DFT results

Pd-Al compound PdAl2 (space group Fm-3m, #225), +2.25% [110]/[001] shear strain by HSE12 (remark: without LO-TO splitting) → highest Γ-point phonon frequency 280 1/cm